formula & space group & theory & result \\
\hline
ZnKRbH$_4$ & Cmcm, #63 & r2SCAN meta-GGA & energy above the convex hull 28 meV/atom; atomisation energy per atom 2.07 eV/atom; calculated density 2.52 g/cm³ \\
NiMnTaTi & F-43m, #216 & GGA-PBEsol & E$_{form}$ -0.3 eV/atom \\